DFT-r2SCAN predicts that ZrBeB (space group I41md) has a conventional cell volume of 140.8 Å³ and a number of atoms in the cell of 12. HSE12s gives ZrTi3O2S2 (space group P3m1) a conventional cell volume of 100.1 Å³ and a number of formula units Z of 1. vdW-DF gives ZrSn4S10 (space group P-3m1) a conventional cell volume (15 atoms) of 383.4 Å³. SevenNet-0 (machine-learned potential) predicts that NbPdGe (space group P63/mmc) has a conventional cell volume of 95.17 Å³ and a number of atoms in the cell of 6. DFT-r2SCAN predicts that ordered Ta0.8Nb0.2Ir (space group P4/mmm) has a conventional cell volume of 158.3 Å³ and a number of atoms in the cell of 10. DFT-r2SCAN gives Hf2Cu2Sn (space group Cmmm) a conventional cell volume of 175.3 Å³ and a number of formula units Z of 2. DFT-HSE06 gives cubic perovskite RbMgF3 a conventional cell volume (5 atoms) of 68.05 Å³. DFT-PBEsol predicts that AcOBr (space group P4/nmm) has a conventional cell volume of 135.0 Å³ and a number of formula units Z of 2.